First-principles data

Task: estimate the DFT (r2SCAN) result for orthorhombic ordered TaW0.5Mo1.5 (No. 65).
Answer: conventional cell volume (24 atoms) 392.2 Å³

Task: estimate the DFT (r2SCAN) result for orthorhombic ZnLa2 (No. 62).
Answer: unit cell volume (Z = 4) 353.6 Å³

Task: estimate the DFT (r2SCAN) result for monoclinic Nb7Ti2Se (No. 12).
Answer: cell volume V 720.0 Å³ and number of atoms in the cell 40

Task: estimate the r²SCAN+rVV10 result for monoclinic CrSmO4Br (No. 12).
Answer: volume of the conventional unit cell 478.2 Å³ and number of atoms in the cell 28

Task: estimate the DFT (r2SCAN) result for tetragonal ZnPt3V2 (No. 123).
Answer: unit cell volume 84.39 Å³ and number of formula units Z 1

Q: What does N12 give for monoclinic SnAu5 (No. 12)?
A: The conventional cell volume is 218.7 Å³, the number of atoms in the cell is 12 and the volume per atom is 18.23 Å³.

Q: What does revPBE give for gallium-I?
A: The volume of the unit cell (8 atoms) is 168.7 Å³.

Q: What does DFT (r2SCAN) give for orthorhombic GaCo3Mn2 (No. 65)?
A: The cell volume V is 283.2 Å³, the number of atoms in the cell is 24 and the volume per atom is 11.80 Å³.

Q: What does DFT (r2SCAN) give for orthorhombic MoHf3N4 (No. 44)?
A: The unit-cell volume is 177.7 Å³, the number of formula units Z is 2 and the volume per atom is 11.11 Å³.

Task: estimate the DFT (r2SCAN) result for orthorhombic V6TaZr (No. 38).
Answer: unit cell volume 241.4 Å³ and number of atoms in the cell 16

Task: estimate the DFT (r2SCAN) result for monoclinic Ba2GeNAs (No. 11).
Answer: unit cell volume (Z = 2) 269.6 Å³

Q: What does DFT (r2SCAN) give for tetragonal CoV (No. 141)?
A: The unit cell volume (Z = 4) is 93.92 Å³.